According to GGA-PBE, Zr9Fe2P4 in P4/mbm has a net magnetic moment of 0.00 μB per formula unit.
At the r²SCAN level, Ti2Na2TeO8 in C2/m shows a net magnetic moment of 0.00 μB per formula unit.
According to r²SCAN, HgSr5Si2 in I4/mcm has a net magnetic moment of 0.00 μB per formula unit.
At the r²SCAN level, Fr2CuCl5 in P4/mmm (remark: another spin order may be lower) shows a net magnetic moment of 1.23 μB per formula unit.